La-Pt-Ag compound La3PtAg in No. 12 / r²SCAN / volume of the conventional unit cell 595.8 Å³ / number of formula units Z 4
Cu-Sn compound CuSn in No. 191 / GGA-PBEsol / cell volume V 112.6 Å³ / number of formula units Z 3
Ag2ZnSnS4 (silver zinc tin sulfide) in No. 121 / HSE / unit cell volume 371.6 Å³ / number of atoms in the cell 16
hcp Cu in P63/mmc / r²SCAN / volume of the conventional unit cell 22.90 Å³ / number of atoms in the cell 2 / volume per atom 11.45 Å³
Th2GeSi3 in No. 44 / r2SCAN+rVV10 / unit cell volume 250.8 Å³ / number of formula units Z 2
Y2Si (yttrium silicide) in No. 63 / OFR2 / conventional cell volume 305.4 Å³ / number of formula units Z 4
BeZnO2 (beryllium zinc oxide) in No. 156 / AM05 / unit cell volume 37.16 Å³ / number of atoms in the cell 4
L12 Pt3Pb in Pm-3m / HSE / volume of the unit cell (Z = 1) 67.79 Å³
CsCl-type MgAg / GGA-PBEsol / unit cell volume (2 atoms) 35.39 Å³ / volume per atom 17.69 Å³
C6H6AlIO2 in No. 2 / rVV10 / cell volume V (Z = 2) 390.9 Å³
TeSe in No. 5 / PBE+D3(BJ) / volume of the conventional unit cell 337.5 Å³ / number of formula units Z 6
Lu2SbPO8 in No. 111 / r2SCAN+rVV10 / unit cell volume (12 atoms) 134.7 Å³
Co2NiBeSi4 (cobalt nickel beryllium silicide) in No. 166 / r²SCAN / unit cell volume (hexagonal axes) 278.9 Å³ / number of formula units Z 3 / volume per atom 11.62 Å³
CaMgLi in I4mm / PET-OMat-S (machine-learned potential) / unit-cell volume 164.7 Å³ / number of atoms in the cell 6
barite-type CsClO4 / r²SCAN / volume of the unit cell 464.9 Å³ / number of atoms in the cell 24
V2O5 (vanadium oxide) in No. 63 / r2SCAN+rVV10 / unit cell volume 390.9 Å³ / number of atoms in the cell 28